DFT results

r2SCAN+U predicts that FeCaO2Cl(20-1) [C2/m] (terminated by OCl over Fe, from the bulk band edges) has a surface EA of 3.62 eV. r2SCAN+rVV10 gives the (001) surface plane of Cs2HgI4 (cesium tetraiodomercurate) [P2_1/m] (terminated by Cs over I, from the bulk band edges) a surface EA of 3.00 eV. vdW-DF2 predicts that the (001) surface plane of SnO2 (tin dioxide) [Pnma] (11.3 Å thin film) has a surface EA of 6.81 eV. When SnO2 (P42/mnm) is measured, the surface electron affinity is 4.8 eV. hybrid DFT (HSE06) predicts that a (010) film of Li2TlCl3 (about 8 Å thick (on the ordered crystal's own axes)) has an EA of 2.54 eV. hybrid DFT (HSE06) predicts that the (100) surface of Tl2Sn2S3 [C2/c] (ending in S over TlSn, from the bulk band edges) has a surface EA of 3.77 eV. hybrid DFT (HSE06) predicts that beta-osmium tetraphosphide(11-2) (terminated by 2 P over 3 P, from the bulk band edges) has a surface EA of 4.09 eV. DFT (r2SCAN) gives the (111) surface of Ba2YNbO6 [Fm-3m] (ending in half a plane of Y over BaO3, from the bulk band edges) a surface EA of -0.37 eV. r2SCAN+D4 gives the (100) surface plane of CsGaBr4 (cesium tetrabromogallate) [Pnma] (12.2 Å thin film) a surface EA of 3.00 eV. hybrid DFT (HSE06) predicts that TiZr3O8(112) [I-42m] (terminated by O over O and 2 O, from the bulk band edges) has a surface EA of 2.81 eV. DFT (r2SCAN) predicts that AlInCu2S4(101) [I-4] (terminated by Cu over S and Cu, from the bulk band edges) has a surface EA of 4.19 eV. r2SCAN+U predicts that Ti4Y3O12(100) [Pnma] (terminated by 2 O over Y and O, from the bulk band edges) has a surface EA of 2.86 eV. hybrid DFT (HSE06) predicts that Be2Rb2Si2O7(010) [Pnn2] (terminated by Si over Be2O6, from the bulk band edges) has a surface EA of 1.15 eV.